crystal	symmetry	case	functional	remark	result
Nb4GaSb2	I4/mcm	-	r²SCAN	-	absolute value of the nuclear quadrupole coupling constant of gallium 20.7 MHz; highest Ga NQR frequency 10.3 MHz; zz component of the Sb electric-field-gradient tensor in its principal axis system 5.72 ×10²¹ V/m²; EFG asymmetry (Sb) 0.58; absolute value of the nuclear quadrupole coupling constant of antimony 75.1 MHz; highest Sb NQR frequency 21.3 MHz
B27 titanium monosilicide	-	-	HSE06	-	density of states within about 0.4 eV of the Fermi energy 0.254 states/eV per atom
Er2HfS5 (erbium hafnium sulfide)	Pnma	Er_Hf center, at the defect's most favorable μ limit	r2SCAN with HSE06 band edges	further charges may be stable	formation energy for EF in the middle of the band gap 0.41 eV
Y2FeRh2Ir2B4	Fmmm	-	r²SCAN	-	imaginary part of the interband dielectric function at 3 eV 13; imaginary part of the interband dielectric function at 5 eV 8.3
amorphous zirconium-titanium-aluminum (63 at.% Zr, 24 at.% Ti and 13 at.% Al)	-	-	r²SCAN	a learned potential made the glass	material density 5.76 g/cm^3
Ca-Pt-Pd-Al compound CaPtPdAl2	P4/nmm	Ca_i^0 center, supercell size: 30 atoms, reference: pure elements	HSE06	doubtful: it includes the strain energy of another functional's geometry	defect formation enthalpy ΔHf 2.99 eV
SrPdSi (strontium palladium silicide)	P-6m2	-	r²SCAN	-	Pd–Si nearest-neighbor distance 2.40 Å; Sr–Si nearest-neighbor distance 3.36 Å
Cr2Pt8P (chromium platinum phosphide)	P4/mmm	-	r²SCAN	-	modulus of rigidity 80.9 GPa; E-modulus 218 GPa; Poisson's coefficient ν 0.35; D_calc 17.1 g/cm^3; modulus of hydrostatic compression 234 GPa; universal anisotropy index (5G_V/GR + KV/KR − 6) 0.33
americium arsenate	I41/a	-	r²SCAN	-	unsigned on-site spin magnetic moment (Am, w/ SOC) 5.36 μ_B
kesterite Cu2ZnGeS4	I-4	-3% uniaxial strain along [110], other dimensions held	PBEsol	-	median of the optical transition energies 4.204 eV; E(ε) − E(0) 7.974 meV per atom; σ (uniaxial, tension positive) -4.549 GPa
CaNi12B6	R-3m	-	r²SCAN	-	Ni–B nearest-neighbor distance 2.02 Å; Ca–Ni nearest-neighbor distance 3.06 Å
Ta4GeSiC2	P-6m2	-	r²SCAN	-	zz component of the C electric-field-gradient tensor in its principal axis system -0.04 ×10²¹ V/m²; EFG asymmetry (C) 0.00